Compound  Space group  Method  Result  expt.
FeUO4  Pca21  r2SCAN+U  Neel temperature 20 K; mean field temperature 57 K; Curie Weiss temperature 41 K; magnon bandwidth 14 meV; fastest magnon speed 1.0 km/s; slowest magnon speed 0.18 km/s  FeUO4 (Pbcn): Néel temperature 55 K (spin canting below 42 K)
PdRhO3  Cmmm  r²SCAN  Neel temperature 144 K; mean field temperature 198 K  -
Ca3Gd4O9  R3  r²SCAN  Neel temperature 3.0 K; mean field temperature 4.4 K; Curie Weiss temperature -2.7 K; magnon bandwidth 0.49 meV; fastest magnon speed 0.083 km/s; slowest magnon speed 0.07 km/s  -
La4FeGa3O12  P-1  r2SCAN+U  Neel temperature 19 K; mean field temperature 46 K; Curie Weiss temperature -46 K; magnon bandwidth 4.7 meV; fastest magnon speed 3.1 km/s  -